First-principles data

Within r2SCAN+rVV10, C8H14N18 (P21/c) is found to have an electrons per atom (filled shells, C 2p) of 2.7, a band centre from the valence band top (filled shells, C 2p) of -5.50 eV, an electrons per atom (filled shells, H 1s) of 0.6, a band centre from the valence band top (filled shells, H 1s) of -6.42 eV, an electrons per atom (filled shells, N 2p) of 3.1 and a band centre from the valence band top (filled shells, N 2p) of -4.40 eV.
Ag2 Pt1 Zn1 (P-6m2) was studied in DFT (r2SCAN), where its density equals 12.54 g/cm³, its mean distance to the nearest neighbour equals 2.762 Å, its lattice constant a equals 2.818 Å, its lattice constant c equals 9.171 Å and its mean distance from the Zn site to its 12 nearest neighbours equals 2.781 Å.
Within hybrid DFT (HSE06), Al2 Cr1 W1 (F-43m) is found to have a computed band gap of 0.0 eV.
A 2D form of Hf1 Pt1 Se2 Te2 (Cm) (number of layers: 1) was studied in r2SCAN+D3(BJ) (remark: doubtful), where its surface electron affinity equals 4.7 eV.
Within DFT (r2SCAN), Ba1 O6 Re1 Sc1 (P312) is found to have a formation energy of -2.7 eV per atom.
Ag1 Hg1 Li1 Ta1 Te4 (P222) was studied in GAM (remark: doubtful: it includes the strain energy of another functional's geometry), where its formation energy equals -0.1 eV per atom.
InAlO3 (P63/mmc) was studied in r2SCAN, of the electrons alone, at long wavelengths, where its birefringence equals 0.064 and its refractive index equals 1.904.
Within r2SCAN+U, Mn1 O8 V3 Zn2 (C2/m) is found to have an electron mass (at 6° from c) of 1.0 m_e, an electron mass (along b) of 1.1 m_e and an electron mass (at 6° from the normal to the bc plane) of 2.8 m_e.
Negative charge carriers (e⁻) in stillwellite-type BaBAsO5 was studied in HSE06 with spin–orbit coupling, where its highest power factor over relaxation time (300 K) equals 3.0 ×10¹⁰ W/(m K² s), its highest power factor over relaxation time (600 K) equals 8.0 ×10¹⁰ W/(m K² s) and its highest power factor over relaxation time (900 K) equals 14 ×10¹⁰ W/(m K² s).
Cl9 Cs3 Hg2 Mn1 (R-3m) was studied in hybrid DFT (HSE06), where its computed band gap equals 2.2 eV.
Within DFT (r2SCAN), WPd4Pt4 (I4/mmm) is found to have an electrons per atom (filled shells, W 5d) of 4.6, a band centre from the Fermi level (filled shells, W 5d) of -3.99 eV, an electrons per atom (filled shells, Pd 4d) of 9.2, a band centre from the Fermi level (filled shells, Pd 4d) of -2.98 eV, an electrons per atom (filled shells, Pt 5d) of 8.9 and a band centre from the Fermi level (filled shells, Pt 5d) of -3.57 eV.
Within r2SCAN+rVV10 with HSE06 band edges, Pnma Ca2Ge(011) on I-42d CuGaS2(110) is found to have a valence offset (film less substrate) of 1.65 eV and a conduction offset (film less substrate) of 0.160 eV.
Within PET-MAD-S 1.6 (machine-learned potential), Ag1 Lu1 Se3 Sr1 (C2/m) is found to have a shear modulus (Hill average) of 24.96 GPa, a Young's modulus (Hill average) of 64.87 GPa, a highest zone-centre vibration of the computed cell of 190.6 cm⁻¹, a Poisson's ratio (Hill average) of 0.300, a longitudinal speed of sound in a polycrystal of 3.645 km/s and a transverse speed of sound in a polycrystal of 1.949 km/s.
Cu2CdSiSeS3 (Cm) was studied in hybrid DFT (HSE06), where its volume equals 20 Å³ per atom.
Within PET-OMAD-S+D3(BJ) (machine-learned potential), LiGaC4N4 (P-43m) is found to have a longitudinal speed of sound in a polycrystal of 4.739 km/s, a transverse speed of sound in a polycrystal of 1.179 km/s and an elastic Debye temperature of 147.0 K.
Within hybrid DFT (HSE06), Ag1 Ga1 Hg2 Se4 (I-4) is found to have a magnetic moment of 0.0 μB per atom.
Within r2SCAN+rVV10 shifted to the HSE06 gap, C5H8N12O5 (P-1) is found to have a refractive index at 589 nm (at 45° from c) of 1.48, a refractive index at 589 nm (at 36° from b) of 2.02 and a refractive index at 589 nm (at 27° from a) of 2.09.
Within r2SCAN+U, Br8 In1 Np1 Pb2 (P2/m) is found to have a site moments (Np) of 3.78 μB.
Within DFT (r2SCAN), queitite (Pb4Zn2Si3O11(SO4)) is found to have an elastic constant (C44) of 20.6 GPa, an elastic constant (C55) of 31.2 GPa, an elastic constant (C66) of 30.6 GPa, an elastic constant (C15) of 5.4 GPa, an elastic constant (C25) of -1.6 GPa and an elastic constant (C35) of -3.5 GPa.
A neutral As-on-Ga antisite (site 2 of 6) in Ga6AlP4As3 (Imm2) (28-atom cell, from the pure elements) was studied in DFT-LDA (remark: doubtful: it includes the strain energy of another functional's geometry), where its formation energy equals 2.3 eV.
CsBr2F (P4/mmm) was studied in r2SCAN+rVV10 shifted to the HSE06 gap, where its refractive index at long wavelengths equals 1.85, its electronic permittivity equals 3.44, its refractive index at 589 nm equals 1.94, its birefringence at long wavelengths equals 0.766, its birefringence at 589 nm equals 0.937 and its onset of direct absorption at 1 per μm equals 3.99 eV.
FePd2 (Immm) was studied in DFT (r2SCAN), where its plasma frequency equals 6.06 eV, its rms Fermi velocity equals 6.54 ×10⁵ m/s, its resistivity times mean free path equals 10.4 ×10⁻¹⁶ Ω m², its lowest plasma frequency equals 5.55 eV, its highest plasma frequency equals 6.60 eV and its resistivity times mean free path along best axis equals 8.62 ×10⁻¹⁶ Ω m².
Sc3O (P6322) (+0.5% biaxial strain in the (0001) plane) was studied in PET-OMAD-S (machine-learned potential), where its volume equals 17 Å³ per atom.
LaRhPt4 (Cmmm) was studied in DFT (r2SCAN), where its resistivity times mean free path along worst axis equals 18.0 ×10⁻¹⁶ Ω m².